{"compound": "monoclinic Rb4Fe2O5 (010) surface", "space_group": "C2/c", "system": "Rb-terminated, with Rb and 2 O beneath", "method": "r2SCAN+U", "surface energy [J/m²]": 0.52}
{"compound": "PtS", "space_group": "P42/m", "system": "(120) surface", "method": "r2SCAN+rVV10", "surface energy [J/m²]": 1.34}